Simulation summary

Formula  Symmetry  Functional  Result
monoclinic Nb1 Rh1  P21/m, #11  MACE-MPA-0 (machine-learned potential)  unit cell volume 64.37 Å³; number of formula units Z 2; volume per atom 16.09 Å³
rhombohedral Cl1 I1 O8 Pd1  R3, #146  rVV10  volume of the unit cell (hexagonal axes) 488.7 Å³; number of formula units Z 3
layered α-LiAlO2  -  PET-OMAD-S+D3(BJ) (machine-learned potential)  unit cell volume (hexagonal axes, 12 atoms) 93.50 Å³
monoclinic Fe1 Ni3 O4  C2/m, #12  r²SCAN+U  unit cell volume 150.7 Å³; number of formula units Z 2
orthorhombic Se8 Ta1 W3  Pmm2, #25  GFN1-xTB (tight binding)  unit cell volume (Z = 1) 222.3 Å³
orthorhombic Cr1 Ni1 Si2  Pbam, #55  r2SCAN  unit cell volume 582.7 Å³; number of formula units Z 12; volume per atom 12.14 Å³
rhombohedral perovskite LaAlO3  -  PBEsol  unit cell volume (hexagonal axes, Z = 6) 323.7 Å³
tetragonal Al1 N1 Ti1  P4/nmm, #129  r2SCAN  unit cell volume 70.74 Å³; number of formula units Z 2
orthorhombic S3 Se1 V4  Pmm2, #25  r2SCAN  cell volume V 130.8 Å³; number of formula units Z 1
rocksalt BaTe  -  LDA  unit cell volume 323.7 Å³; number of formula units Z 4
In2AlBP4  Amm2  PET-OMAD-S (machine-learned potential)  unit cell volume (Z = 2) 322.8 Å³
CsCl-type KF  -  r2SCAN  unit cell volume (2 atoms) 32.14 Å³; volume per atom 16.07 Å³
HfO2  P42/nmc  revPBE  cell volume (Z = 2) 69.29 Å³
Sr2Cu2BiSb  P-4m2  r²SCAN+SOC  volume of the unit cell 318.8 Å³; number of formula units Z 2
orthorhombic Cs1 Hg1 K1 Pb1  Ama2, #40  PBEsol  volume of the unit cell (16 atoms) 669.8 Å³
monoclinic K2 O4 W1  C2/m, #12  revPBE+D3  volume of the conventional unit cell 527.8 Å³; number of atoms in the cell 28; volume per atom 18.85 Å³
rhombohedral Al2 As2 Mg1  R-3m, #166  HSE06  cell volume (hexagonal axes) 321.0 Å³; number of formula units Z 3
ilmenite-type ZnGeO3  R-3, #148  r2SCAN  cell volume (hexagonal axes) 295.9 Å³; number of formula units Z 6
trigonal Cd1 Cl6 Mn2  P-31m, #162  r²SCAN+U+rVV10  cell volume (9 atoms) 211.2 Å³
monoclinic Li1 Lu2 Nb1 O6  P21/c, #14  HSE06  cell volume V 233.8 Å³; number of formula units Z 2; volume per atom 11.69 Å³
LaCd2Ge2  P-3m1  PBEsol  conventional cell volume (5 atoms) 120.9 Å³
trigonal Al2 Ni2 Si1  P-3m1, #164  r2SCAN  unit-cell volume 64.60 Å³; number of atoms in the cell 5
monoclinic C1 O4 Si1  C2, #5  MACE-MPA-0+D3(BJ) (machine-learned potential)  volume of the conventional unit cell 328.5 Å³; number of atoms in the cell 24; volume per atom 13.69 Å³
cubic Mg1 Ru1 Te1  F-43m, #216  PET-MAD-S 1.6 (machine-learned potential)  conventional cell volume 238.9 Å³; number of formula units Z 4; volume per atom 19.91 Å³